{"compound": "Ca2Au3Si", "space_group": "R-3m", "method": "r²SCAN", "volume of the conventional unit cell (hexagonal axes) [Å³]": 360.6, "number of formula units Z": 3}
{"compound": "HgBaSe2", "space_group": "Pmc21", "method": "SCAN", "volume of the conventional unit cell [Å³]": 505.1, "number of formula units Z": 4}
{"compound": "InAg2SrSe4", "space_group": "I-42m", "method": "r2SCAN+rVV10", "volume of the conventional unit cell (Z = 2) [Å³]": 408.6, "volume per atom [Å³]": 25.54}
{"compound": "MoTeS", "space_group": "P-3m1", "method": "r2SCAN+D4", "volume of the conventional unit cell [Å³]": 131.0, "number of formula units Z": 2}